First-principles data

* Gd₃Nb₄O₃ (gadolinium niobium oxide) (C2/m): r2SCAN magnetic moment per atom 0.00 Bohr magnetons per atom